Simulation summary

r2SCAN meta-GGA predicts that Cd₂In₆O₁₂Sr₂Te (Fmm2, No. 42) (remark: doubtful: the cell and its end members may not have kept one structure) has an E_mix (ref. Sr₄In₆O₁₂Te and Cd₄In₆O₁₂Te, both I4̄3m) of 0.374 meV atom⁻¹.